Simulation summary

formula; symmetry; method; result
AgF; P63/mcm; r²SCAN; "electrons per atom (filled shells, Ag 4d) 9.8; band centre from the valence band top (filled shells, Ag 4d) -1.97 eV; electrons per atom (filled shells, F 2p) 5.7; band centre from the valence band top (filled shells, F 2p) -3.72 eV"
Sc₃CoAl; C2/m, No. 12; r²SCAN; "electrons per atom (filled shells, Sc 3d) 1.9; band centre from the Fermi level (filled shells, Sc 3d) -1.35 eV; electrons per atom (filled shells, Co 3d) 8.0; band centre from the Fermi level (filled shells, Co 3d) -1.62 eV; electrons per atom (filled shells, Al 3p) 2.6; band centre from the Fermi level (filled shells, Al 3p) -2.41 eV"
Zr5Ru6Al; Immm; r²SCAN; "electrons per atom (filled shells, Zr 4d) 2.9; band centre from the Fermi level (filled shells, Zr 4d) -2.79 eV; electrons per atom (filled shells, Ru 4d) 7.4; band centre from the Fermi level (filled shells, Ru 4d) -2.49 eV; electrons per atom (filled shells, Al 3p) 2.2; band centre from the Fermi level (filled shells, Al 3p) -3.29 eV"
BaAu₂InS₄; I222, No. 23; r2SCAN+rVV10; "electrons per atom (filled shells, Ba 5p) 6.0; band centre from the Fermi level (filled shells, Ba 5p) -12.26 eV; electrons per atom (filled shells, Au 5d) 9.5; band centre from the Fermi level (filled shells, Au 5d) -3.63 eV; electrons per atom (filled shells, In 5s) 1.0; band centre from the Fermi level (filled shells, In 5s) -6.74 eV"
In12Sn6Bi; R-3m; r²SCAN; "electrons per atom (filled shells, In 5s) 1.3; band centre from the Fermi level (filled shells, In 5s) -4.78 eV; electrons per atom (filled shells, In 5p) 1.7; electrons per atom (filled shells, Sn 5s) 1.5; band centre from the Fermi level (filled shells, Sn 5s) -6.70 eV; electrons per atom (filled shells, Sn 5p) 2.4"
Ba₆Ca₂Ru₃TaO₁₈; P3m1, No. 156; r²SCAN; "electrons per atom (filled shells, Ba 5p) 5.9; band centre from the valence band top (filled shells, Ba 5p) -11.67 eV; electrons per atom (filled shells, Ru 4d) 5.6; band centre from the valence band top (filled shells, Ru 4d) -4.31 eV; electrons per atom (filled shells, Ta 5d) 2.4; band centre from the valence band top (filled shells, Ta 5d) -4.12 eV"
IrPtBi₆; C2/m, No. 12; r2SCAN+rVV10; "electrons per atom (filled shells, Ir 5d) 8.1; band centre from the Fermi level (filled shells, Ir 5d) -3.00 eV; electrons per atom (filled shells, Pt 5d) 9.0; band centre from the Fermi level (filled shells, Pt 5d) -3.97 eV; electrons per atom (filled shells, Bi 6s) 1.8; band centre from the Fermi level (filled shells, Bi 6s) -11.35 eV"
FrRb₄Br₅; Immm, No. 71; r2SCAN+rVV10; "electrons per atom (filled shells, Rb 4p) 6.0; band centre from the valence band top (filled shells, Rb 4p) -8.90 eV; electrons per atom (filled shells, Br 4p) 5.8; band centre from the valence band top (filled shells, Br 4p) -0.48 eV"
Y₈GeBi₃Te₄; R-3m, No. 166; r2SCAN+rVV10; "electrons per atom (filled shells, Y 4d) 2.1; electrons per atom (filled shells, Ge 4s) 1.4; band centre from the Fermi level (filled shells, Ge 4s) -8.57 eV; electrons per atom (filled shells, Ge 4p) 3.3; band centre from the Fermi level (filled shells, Ge 4p) -2.14 eV; electrons per atom (filled shells, Bi 6s) 1.6"
Pt₅Cu₂Ge; Pbam, No. 55; r²SCAN; "electrons per atom (filled shells, Pt 5d) 9.1; band centre from the Fermi level (filled shells, Pt 5d) -3.33 eV; electrons per atom (filled shells, Cu 3d) 9.7; band centre from the Fermi level (filled shells, Cu 3d) -2.30 eV; electrons per atom (filled shells, Ge 4s) 1.4; band centre from the Fermi level (filled shells, Ge 4s) -10.01 eV"
MnScInS₄; Imma, No. 74; r²SCAN; "electrons per atom (filled shells, Mn 3d) 5.3; band centre from the Fermi level (filled shells, Mn 3d) -2.93 eV; electrons per atom (filled shells, Sc 3d) 1.5; electrons per atom (filled shells, In 5s) 0.9; band centre from the Fermi level (filled shells, In 5s) -7.49 eV; electrons per atom (filled shells, In 5p) 1.5"
SrPd₂In; R-3m, No. 166; r²SCAN; "electrons per atom (filled shells, Pd 4d) 9.5; band centre from the Fermi level (filled shells, Pd 4d) -2.85 eV; electrons per atom (filled shells, In 5s) 1.3; band centre from the Fermi level (filled shells, In 5s) -5.89 eV; electrons per atom (filled shells, In 5p) 2.3; band centre from the Fermi level (filled shells, In 5p) -2.55 eV"
letovicite (N₃H₁₃S₂O₈); -; r2SCAN+rVV10; "electrons per atom (filled shells, O 2p) 4.9; band centre from the valence band top (filled shells, O 2p) -2.46 eV"
C₈H₂₀N₂O₁₀; P2₁/c, No. 14; r2SCAN+rVV10; "electrons per atom (filled shells, C 2p) 2.4; band centre from the valence band top (filled shells, C 2p) -5.19 eV; electrons per atom (filled shells, H 1s) 0.6; band centre from the valence band top (filled shells, H 1s) -5.96 eV; electrons per atom (filled shells, O 2p) 4.7; band centre from the valence band top (filled shells, O 2p) -3.28 eV"
K₇Ta(SO₄)₆; R-3, No. 148; r²SCAN; "electrons per atom (filled shells, K 3p) 6.0; band centre from the valence band top (filled shells, K 3p) -10.73 eV; electrons per atom (filled shells, Ta 5d) 2.4; band centre from the valence band top (filled shells, Ta 5d) -4.96 eV; electrons per atom (filled shells, S 3p) 1.2; band centre from the valence band top (filled shells, S 3p) -5.73 eV"
Ca₈CuSn₂; C2/m, No. 12; r²SCAN; "electrons per atom (filled shells, Cu 3d) 9.9; band centre from the Fermi level (filled shells, Cu 3d) -2.81 eV; electrons per atom (filled shells, Sn 5s) 1.7; band centre from the Fermi level (filled shells, Sn 5s) -7.44 eV; electrons per atom (filled shells, Sn 5p) 4.5; band centre from the Fermi level (filled shells, Sn 5p) -1.99 eV"
SrCaAg2Bi2; P3m1; r2SCAN+rVV10; "electrons per atom (filled shells, Ag 4d) 9.9; band centre from the valence band top (filled shells, Ag 4d) -5.44 eV; electrons per atom (filled shells, Bi 6s) 1.8; band centre from the valence band top (filled shells, Bi 6s) -11.49 eV; electrons per atom (filled shells, Bi 6p) 4.6; band centre from the valence band top (filled shells, Bi 6p) -2.75 eV"
V₃Cr; R-3m, No. 166; r²SCAN; "electrons per atom (filled shells, V 3d) 4.0; band centre from the Fermi level (filled shells, V 3d) -1.47 eV; electrons per atom (filled shells, Cr 3d) 5.2; band centre from the Fermi level (filled shells, Cr 3d) -1.75 eV"
C₁₃H₈BrClFNO; P-1, No. 2; r2SCAN+rVV10; "electrons per atom (filled shells, C 2p) 2.6; band centre from the valence band top (filled shells, C 2p) -5.19 eV; electrons per atom (filled shells, H 1s) 0.6; band centre from the valence band top (filled shells, H 1s) -6.34 eV; electrons per atom (filled shells, O 2p) 4.6; band centre from the valence band top (filled shells, O 2p) -4.98 eV"
Hf₄MoIn₃; P4/mmm, No. 123; r²SCAN; "electrons per atom (filled shells, In 5p) 2.3; band centre from the Fermi level (filled shells, In 5p) -3.15 eV"